Calculated properties

crystal, space group, theory, cell volume V (Z = 2) [Å³]
SrScSn, No. 129, DFT-r2SCAN, 188.7